Simulation summary

Calculations on BeRbP in Pnma with r2SCAN+rVV10 yield a bulk modulus B of 31 GPa.

With PBEsol, we obtain for ScLaP<sub>2</sub> in P4/mmm a bulk modulus B of 83 GPa.

With GFN1-xTB (tight binding), we obtain for Cu<sub>4</sub>IBr<sub>3</sub> in P-43m a bulk modulus B of 51 GPa.

Calculations on HgF in I4/mmm with r2SCAN yield a bulk modulus B of 46 GPa.

With r2SCAN+rVV10, we obtain for Cu<sub>2</sub>AgNaO<sub>4</sub> in C2/m a bulk modulus B of 75 GPa.

Calculations on CrV<sub>2</sub>Si<sub>3</sub>B<sub>3</sub> in Cmcm with PBE yield a bulk modulus B of 228 GPa.

With r2SCAN, we obtain for Pd<sub>2</sub>LuGd<sub>2</sub> in R-3 a bulk modulus B of 71 GPa.

With r2SCAN, we obtain for CuRe<sub>3</sub>Ti<sub>4</sub> in P4/mmm a bulk modulus B of 200 GPa.

Calculations on D022 Al<sub>3</sub>Ti with PBEsol yield a bulk modulus B of 112 GPa. In experiments on it, the bulk modulus is 105.6 GPa (tI8, polycrystal, average of single-crystal constants).

With PBEsol, we obtain for AlBNP in P3m1 a bulk modulus B of 171 GPa.

With r2SCAN, we obtain for Nb<sub>3</sub>W<sub>5</sub> in R32 a bulk modulus B of 257 GPa.

Calculations on ULi<sub>4</sub>O<sub>5</sub> in I4/m with r2SCAN+rVV10 yield a bulk modulus B of 93 GPa.

With EAM (force field), we obtain for W7Ta in P-4m2 a bulk modulus B of 259 GPa.

Calculations on LaNi2P2 in I4/mmm with PBEsol yield a bulk modulus B of 139 GPa.

Calculations on Ni<sub>2</sub>ZnF<sub>6</sub> in P-31m with r2SCAN+rVV10 yield a bulk modulus B of 121 GPa.

Calculations on ReYB<sub>4</sub> in Cmmm with PBE yield a bulk modulus B of 232 GPa.

Calculations on LuYP<sub>2</sub>O<sub>8</sub> in I-4m2 with PET-OMAD-S (machine-learned potential) yield a bulk modulus B of 137 GPa.

Calculations on fluorite-type NbH2 in Fm-3m with PBEsol yield a bulk modulus B of 193 GPa.

With PBE, we obtain for Na<sub>2</sub>OHI in Cmcm a bulk modulus B of 2 GPa.

With PBEsol, we obtain for Cu4Br3Cl in P-43m a bulk modulus B of 56 GPa.

With r2SCAN+rVV10, we obtain for Sn3(PO4)Br3 in R3 a bulk modulus B of 18 GPa.

With PBEsol, we obtain for GaInN<sub>2</sub> in R3m (-1.5% axial strain in the [0001] direction) a bulk modulus B of 161 GPa.

Calculations on Mo<sub>3</sub>W<sub>3</sub>Rb<sub>2</sub>S<sub>6</sub> in P-6 with r2SCAN+rVV10 yield a bulk modulus B of 43 GPa.

With r2SCAN+rVV10, we obtain for BiBaNa<sub>3</sub>O<sub>5</sub> in C2/m a bulk modulus B of 65 GPa.